| compound | space group | case | theory | result |
|---|---|---|---|---|
| EuLuCuTe3 | Cmcm | - | r²SCAN+rVV10 | me* 0.60 mₑ |
| Ba₂Cu₂Cd₂S₅ | C2/m | -2% [001] uniaxial strain | DFT (r2SCAN) | lattice parameter a 14.71 Å; unit cell dimension b 4.114 Å; length of lattice vector c 9.021 Å; calculated density 5.189 g/cc; mean nearest-neighbor separation 2.522 Å; shortest Cu–neighbor distance in the first coordination shell 2.279 Å |